DFT results

| compound | space group | method | remark | result |
|---|---|---|---|---|
| AuK5CS | R3m | SevenNet-0 (machine-learned potential) | - | conventional cell volume (hexagonal axes) 971.7 Å³; number of formula units Z 3 |
| ZnAl2Se4 | I-4 | hybrid DFT (HSE06) | - | conventional cell volume (14 atoms) 341.3 Å³ |
| LuOF | R-3m | HSE06+D3 | - | conventional cell volume (hexagonal axes, 18 atoms) 242.8 Å³; volume per atom 13.49 Å³ |
| Zr2MnCuF11 | C2/m | PBE+U | - | conventional cell volume 450.0 Å³; number of atoms in the cell 30; volume per atom 15.00 Å³ |
| CoMnFe10 | P-1 | hybrid DFT (HSE06) | doubtful | conventional cell volume 152.5 Å³; number of atoms in the cell 12; volume per atom 12.71 Å³ |
| TcN | P63/mmc | DFT (r2SCAN) | - | conventional cell volume 38.28 Å³; number of atoms in the cell 4 |
| ordered Ga0.6Al0.4As0.6Sb0.4 | Cm | r²SCAN+rVV10 | - | conventional cell volume 497.9 Å³; number of atoms in the cell 20 |
| TiBaS3 | Cmc21 | DFT (r2SCAN) | - | conventional cell volume 467.4 Å³; number of formula units Z 4 |